{"formula": "Mg2Si", "sg": "Fm-3m", "xc": "DFT (r2SCAN)", "Fröhlich α (electrons)": 0.256, "electron polaron stabilization energy [meV]": 11, "electron polaron effective mass [m0]": 0.27, "Fröhlich coupling constant α for holes": 0.353, "E_bind of the hole polaron [meV]": 16, "polaron effective mass mp* (holes) [m0]": 0.45}
{"formula": "CsTbS2", "sg": "R-3m", "xc": "r2SCAN+rVV10 and r2SCAN", "Fröhlich α (electrons)": 1.87, "electron polaron stabilization energy [meV]": 63, "electron polaron effective mass [m0]": 0.70, "Fröhlich coupling constant α for holes": 2.42, "E_bind of the hole polaron [meV]": 82, "polaron effective mass mp* (holes) [m0]": 1.4}
{"formula": "SrLaAuSeS2", "sg": "Cmcm", "xc": "r2SCAN+rVV10 and r2SCAN", "Fröhlich α (electrons)": 1.23, "electron polaron stabilization energy [meV]": 30, "electron polaron effective mass [m0]": 0.34, "Fröhlich coupling constant α for holes": 2.33, "E_bind of the hole polaron [meV]": 58}
{"formula": "Ba2Sc2O5", "sg": "Pbam", "xc": "DFT (r2SCAN)", "Fröhlich α (electrons)": 3.00, "electron polaron stabilization energy [meV]": 191, "electron polaron effective mass [m0]": 2.0, "Fröhlich coupling constant α for holes": 7.00, "mean energy of the longitudinal polar phonons [meV]": 61}
{"formula": "LiSrP", "sg": "P63/mmc", "xc": "DFT (r2SCAN)", "Fröhlich α (electrons)": 1.41, "electron polaron stabilization energy [meV]": 48, "electron polaron effective mass [m0]": 0.65, "Fröhlich coupling constant α for holes": 1.25, "E_bind of the hole polaron [meV]": 42, "polaron effective mass mp* (holes) [m0]": 0.59}
{"formula": "Sr3SnSe4", "sg": "Pmm2", "xc": "r2SCAN+rVV10 and r2SCAN", "Fröhlich α (electrons)": 1.74, "electron polaron stabilization energy [meV]": 34, "electron polaron effective mass [m0]": 0.46, "Fröhlich coupling constant α for holes": 1.67, "E_bind of the hole polaron [meV]": 33, "polaron effective mass mp* (holes) [m0]": 0.45}
{"formula": "orthorhombic CaSiN2", "xc": "DFT (r2SCAN)", "Fröhlich α (electrons)": 3.91, "electron polaron stabilization energy [meV]": 274, "Fröhlich coupling constant α for holes": 3.84, "E_bind of the hole polaron [meV]": 270}
{"formula": "IrAsS", "sg": "Pca2_1", "xc": "DFT (r2SCAN)", "Fröhlich α (electrons)": 0.216, "electron polaron stabilization energy [meV]": 7.2, "electron polaron effective mass [m0]": 0.66, "mean energy of the longitudinal polar phonons [meV]": 33}
{"formula": "ZnBeTe2", "sg": "Cm", "xc": "r2SCAN+rVV10 and r2SCAN", "Fröhlich α (electrons)": 0.388, "electron polaron stabilization energy [meV]": 13, "electron polaron effective mass [m0]": 0.40, "Fröhlich coupling constant α for holes": 0.410, "E_bind of the hole polaron [meV]": 14, "mean energy of the longitudinal polar phonons [meV]": 34}
{"formula": "Ba3Y2O6", "sg": "I4/mmm", "xc": "DFT (r2SCAN)", "Fröhlich α (electrons)": 6.14, "Fröhlich coupling constant α for holes": 6.41, "mean energy of the longitudinal polar phonons [meV]": 41}
{"formula": "Ba4As2S", "sg": "I-42d", "xc": "r2SCAN+rVV10 and r2SCAN", "Fröhlich α (electrons)": 1.71, "electron polaron stabilization energy [meV]": 38, "electron polaron effective mass [m0]": 0.79, "Fröhlich coupling constant α for holes": 2.13, "E_bind of the hole polaron [meV]": 47, "polaron effective mass mp* (holes) [m0]": 1.3}
{"formula": "Cu4HfSe4", "sg": "I-42m", "xc": "DFT (r2SCAN)", "Fröhlich α (electrons)": 0.187, "electron polaron stabilization energy [meV]": 4.5, "electron polaron effective mass [m0]": 0.31, "Fröhlich coupling constant α for holes": 0.352, "E_bind of the hole polaron [meV]": 8.4, "polaron effective mass mp* (holes) [m0]": 1.1}